Crystal  Symmetry  System  Method  Remark  Result
ordered Cd0.25Zn0.75Te  I-42m, No. 121  -  HSE06  -  calculated band gap 2.00 eV
CaAu10In  Pmmm, No. 47  -  r2SCAN  -  average interband ε₂ between 800 and 2500 nm 43
InS  I4/mmm  (211) surface, ending in S over In, from the bulk band edges  r2SCAN  -  VBM depth below vacuum 4.74 eV
strontium lutetium oxide  Pnma, No. 62  -  an estimate of Ce³⁺'s light (r2SCAN+U ΔSCF and a learned potential's force constants)  -  estimated Stokes shift for trivalent cerium 0.30 eV; predicted full width at half maximum of each of the two Ce³⁺ emission sub-bands at 300 K 233 meV
UTiBr6  C2/m  -  r2SCAN+U+rVV10  -  electron effective mass along [101] 0.79 m_e; electron effective mass m_e* along the b direction 46 m_e
BaRuN3  Cmcm, No. 63  -  r2SCAN  -  ħω_p (intraband, unscreened) 3.11 eV; smallest principal value of unscreened ħω_p 1.02 eV; Q_LSP (−ε′/ε″) at 633 nm 0.19; solar-weighted absorptance of an optically thick sample 49 %; luminous transmittance of a 10 nm thick film 38 %; width of the hyperbolic frequency range 0.50 eV
hexagonal close-packed lutetium  -  -  r2SCAN  without LO-TO splitting  ω_max(Γ) 108 1/cm
WS2  P-6m2  Mo on W's site, site 2h at 1/3 2/3 0.32, in the growth that favours it most  r2SCAN+rVV10 with HSE06 band edges  further charges may be stable  energy of formation for net charge 0 with the electron chemical potential at the VBM -0.01 eV
MnCoGe  P3m1, No. 156  at 600 K  r2SCAN  -  cubic anharmonic force as a percentage of the harmonic force at classical thermal displacements 27; percent of heat-carrying phonon scattering due to four-phonon processes 15; percentage contribution of tunneling to thermal conductivity 21
KGdMnS3  Cmcm, No. 63  -  r2SCAN+rVV10  -  conduction-band effective mass along c 2.1 m_e; electron mass parallel to the a-axis 2.6 m_e; electron effective mass m_e* along the b direction 20 m_e
Ca5MgAg4  P4/mmm, No. 123  -  r2SCAN  -  L* 82; CIELAB a* 6; b* 2; CIELAB chroma C* 6
Cs4RbKBi2  P-6m2, No. 187  -  r2SCAN+rVV10 shifted to the HSE06 gap  -  long-wavelength refractive index 2.74; clamped-ion dielectric permittivity ε(∞) 7.50; refractive index at 589 nm 1.84; birefringence in the long-wavelength limit 0.103; Δn at 589 nm 1.060; direct absorption onset at α = 1 μm⁻¹ 0.79 eV
V (110) [Im-3m] grown on NbRuSb (110) [F-43m]  -  -  r2SCAN+rVV10  -  shortest film–substrate distance 2.54 Å; interface dipole potential 0.682 eV
V2WMo2  R-3m  (0001) surface, 4.4 Å film  PBEsol  -  density of states within about 0.2 eV of the Fermi energy 1.138 states/eV per atom
Ba2MgRe2N6  R-3m, No. 166  -  r2SCAN  -  convex hull distance ΔE_hull 33 meV/atom; cohesion energy 5.25 eV atom⁻¹; density 6.49 g/cm³; formation enthalpy with spin-orbit coupling -0.729 eV atom⁻¹
SrPdF6  Fm-3m, No. 225  +1% biaxial strain in the (001) plane  PET-MAD-S 1.6 (machine-learned potential)  -  softest optical mode frequency at q = 0 (negative if unstable) -89.53 1/cm
GdGaO3 (100) [Pnma] with a CuBS2 (101) [I-42d] overlayer  -  -  r2SCAN+rVV10 with HSE06 band edges  4f levels left out  valence-band edge of CuBS2 above that of GdGaO3 2.74 eV; conduction-band edge of CuBS2 above that of GdGaO3 -0.34 eV
ordered Sr0.5Ca0.5O2  C2/m, No. 12  -  PBEsol  -  electron effective mass 0.72 m_e
Zr7As2P2  Imm2, No. 44  -  r2SCAN  -  shear modulus 66.1 GPa; Young's modulus (Y) 171 GPa; transverse contraction ratio 0.29; density 6.58 g/cm³; incompressibility K 137 GPa; Ranganathan–Ostoja-Starzewski anisotropy index 0.46
Sc4FeCo  P4/mmm  -  r2SCAN  -  wavelength of the dip in R(λ) 410 nm; R at the reflectance dip 42 %
Cs2TlTeSe  P21/m, No. 11  -  r2SCAN+rVV10  -  Cs 5p electron count per atom (filled states) 6.0; E_F-referenced center of mass of the occupied Cs 5p partial DOS -8.99 eV; Tl 6s electron count per atom (filled states) 1.6; E_F-referenced center of mass of the occupied Tl 6s partial DOS -5.81 eV; Tl 6p electron count per atom (filled states) 1.6; Te 5s electron count per atom (filled states) 1.8
ordered In0.6Al0.4N  I-4m2, No. 119  neutral aluminum vacancy (V_Al), 50-atom cell, from the pure elements  LDA  doubtful: it includes the strain energy of another functional's geometry  E_form 9.18 eV
C13H22O  P21, No. 4  -  r2SCAN+rVV10  -  B_0 9 GPa
Bi3NbO7  P-1, No. 2  -  r2SCAN+rVV10  -  density 8.03 g/cm³; energy above the convex hull of competing phases 50 meV/atom; cohesion energy 4.98 eV atom⁻¹